Calculated properties

[r2SCAN] Ta2La3N5Se2 in I4/mmm: cell volume per atom = 17 Å³/atom
[rVV10] CdPb3SSe3 in Imm2, (001)-plane biaxial strain: -0.5%: cell volume per atom = 28 Å³/atom